First-principles data

According to PBEsol, PbZrO3 [Amm2] has a volume of the conventional unit cell (10 atoms) of 143.8 Å³ and a volume per atom of 14.38 Å³.

According to r2SCAN+SOC, Hf4ZrRh [P4/mmm] has a cell volume of 124.2 Å³ and a number of formula units Z of 1.

According to SevenNet-l3i5 (machine-learned potential), CuMoNbTi [F-43m, No. 216] has a unit cell volume of 248.8 Å³ and a number of atoms in the cell of 16.

According to vdW-DF3-opt2, WNb3 [Pm-3n, No. 223] has a unit-cell volume (8 atoms) of 140.2 Å³.

At the PET-MAD-S 1.6 (machine-learned potential) level, Pb2SSe [R-3m, No. 166] shows a cell volume (hexagonal axes) of 337.6 Å³ and a number of atoms in the cell of 12.

According to r2SCAN+rVV10, AsSe2 [P2_1/c, No. 14] has a unit cell volume of 617.3 Å³, a number of atoms in the cell of 24 and a volume per atom of 25.72 Å³.

According to r2SCAN, Pd2CuAg [R3m] has a volume of the conventional unit cell (hexagonal axes, 12 atoms) of 176.4 Å³.

At the GFN1-xTB (tight binding) level, Bi4SeSTe4 [Pm, No. 6] shows a cell volume V of 280.2 Å³, a number of formula units Z of 1 and a volume per atom of 28.02 Å³.

According to PBE, AlGaIn2O6 [P-6m2, No. 187] has a unit cell volume (10 atoms) of 117.4 Å³.

At the MACE-MPA-0 (machine-learned potential) level, SSi3O8 [C2, No. 5] shows a unit-cell volume of 346.2 Å³, a number of atoms in the cell of 24 and a volume per atom of 14.42 Å³.

According to PBE, Ti3HC2O2 [P-3m1] has a unit cell volume of 76.80 Å³ and a number of atoms in the cell of 8.

According to optB88-vdW, Al2Ga2PbBaSe8 [P422, No. 89] has a volume of the conventional unit cell of 403.4 Å³, a number of atoms in the cell of 14 and a volume per atom of 28.81 Å³.

According to r2SCAN, MoB2P4 [P6_3/mmc, No. 194] has a volume of the unit cell (14 atoms) of 190.0 Å³.

At the HSE06+D3 level, SnHfPbO6 [P4_2nm, No. 102] shows a cell volume (Z = 2) of 226.6 Å³.

According to optB88-vdW, TiPdGe [F-43m] has a cell volume (Z = 4) of 213.8 Å³.

According to r2SCAN, Zn3Mg3S4Te2 [P3m1, No. 156] has a unit-cell volume (12 atoms) of 289.9 Å³ and a volume per atom of 24.16 Å³.

At the SevenNet-0 (machine-learned potential) level, LuMgKH6 [P3m1, No. 156] (remark: doubtful: it relaxed to a cell whose proportions differ from the given one's by over 8%) shows a unit cell volume (Z = 1) of 95.75 Å³.

At the PBEsol level, Al2Ti [Cmcm, No. 63] shows a unit cell volume (12 atoms) of 189.9 Å³.

At the r2SCAN level, Au2ScCa [P4/mmm, No. 123] shows a conventional cell volume of 84.00 Å³ and a number of atoms in the cell of 4.

According to PBEsol, Zr3ScY2N6 [C2/m, No. 12] has a unit cell volume of 298.0 Å³ and a number of formula units Z of 2.

According to r2SCAN, Al5PdY [P4/mmm, No. 123] has a volume of the unit cell (7 atoms) of 127.4 Å³.

According to MACE-MPA-0+D3(BJ) (machine-learned potential), CsNiCl3 [P63/mmc] has a cell volume V (10 atoms) of 267.6 Å³ and a volume per atom of 26.76 Å³.

At the rVV10 level, Zr6SeS3 [Amm2, No. 38] shows a unit cell volume of 412.2 Å³, a number of formula units Z of 2 and a volume per atom of 20.61 Å³.

At the HSE06 level, sodium lithium sulfate [I-4, No. 82] shows a unit-cell volume (14 atoms) of 175.7 Å³.

At the MACE-MPA-0 (machine-learned potential) level, Pd3Al7 [Im-3m] shows a unit-cell volume of 672.7 Å³ and a number of formula units Z of 4.

According to HSE06, lithium azide [C2/m, No. 12] has a conventional cell volume (8 atoms) of 88.24 Å³.

At the r2SCAN level, CuSbTe [Pnma] shows a cell volume (Z = 4) of 341.3 Å³ and a volume per atom of 28.44 Å³.

According to PBEsol, Zn3V [Pm-3m, No. 221] has a volume of the unit cell (4 atoms) of 53.39 Å³.

At the rVV10 level, Sc2PbTe4 [R-3m, No. 166] shows a unit cell volume (hexagonal axes, Z = 3) of 676.7 Å³ and a volume per atom of 32.22 Å³.

At the HSE06 level, MnAl(AsO4)2 [C2] shows a cell volume V of 373.7 Å³ and a number of formula units Z of 2.

At the EAM (force field) level, Al6Cu3Co [P3m1, No. 156] shows a volume of the conventional unit cell (Z = 1) of 158.5 Å³ and a volume per atom of 15.85 Å³.

According to r2SCAN+D3(BJ), PtSnHfSe6 [P3m1, No. 156] has a cell volume (Z = 1) of 218.4 Å³ and a volume per atom of 24.27 Å³.